DFT results

Within r2SCAN+rVV10, C8H22N8NiO10 in P-1 is found to have an energy above hull of 110 meV/atom, a cohesive energy of 4.40 eV/atom and a density of 1.93 g/cm³. Zr(AsO4)F in C2/m was studied in r2SCAN meta-GGA, where its energy above hull equals 0.0 meV/atom, its cohesive energy equals 5.58 eV/atom and its density equals 4.55 g/cm³. rubidium protactinium neptunium selenide (Rb2PaNp2Se6) in C2/m was studied in r2SCAN+rVV10, where its energy above hull equals 15 meV/atom, its cohesive energy equals 4.89 eV/atom, its density equals 5.92 g/cm³ and its formation energy with spin-orbit coupling equals -1.682 eV/atom. CsRbPdF6 in P3m1 was studied in r2SCAN meta-GGA, where its energy above hull equals 8 meV/atom, its cohesive energy equals 3.54 eV/atom and its density equals 4.63 g/cm³. Within r2SCAN meta-GGA, barium ruthenium oxide (BaRuO4) in P2_1/c is found to have an energy above hull of 2 meV/atom, a cohesive energy of 5.09 eV/atom and a density of 4.85 g/cm³. Within r2SCAN+rVV10, PbGaBrCl4 in C2/m is found to have an energy above hull of 43 meV/atom, a cohesive energy of 3.14 eV/atom, a density of 3.55 g/cm³ and a formation energy with spin-orbit coupling of -1.259 eV/atom. Cu3CdCl8 in C2/m was studied in r2SCAN+rVV10, where its energy above hull equals 33 meV/atom, its cohesive energy equals 2.95 eV/atom and its density equals 3.70 g/cm³. Within r2SCAN meta-GGA, titanium nickel aluminum antimonide (Ti2Ni2AlSb) in I-42d is found to have an energy above hull of 0.0 meV/atom, a cohesive energy of 4.77 eV/atom, a density of 6.17 g/cm³ and a formation energy with spin-orbit coupling of -0.631 eV/atom. RbAsP2O8 in P-3 was studied in r2SCAN meta-GGA, where its energy above hull equals 0.0 meV/atom, its cohesive energy equals 4.82 eV/atom and its density equals 3.54 g/cm³. Within r2SCAN+rVV10, cesium lanthanum telluride (CsLaTe4) in P4/nbm is found to have an energy above hull of 0.0 meV/atom, a cohesive energy of 3.72 eV/atom, a density of 5.53 g/cm³ and a formation energy with spin-orbit coupling of -1.211 eV/atom. Within r2SCAN+U, Fe3Pa(BO3)4 in P1 is found to have an energy above hull of 73 meV/atom, a density of 5.11 g/cm³ and a formation energy with spin-orbit coupling of -2.490 eV/atom. Within r2SCAN+rVV10, RbPbLaCl6 in P-31c is found to have an energy above hull of 94 meV/atom, a cohesive energy of 3.98 eV/atom, a density of 3.38 g/cm³ and a formation energy with spin-orbit coupling of -2.167 eV/atom.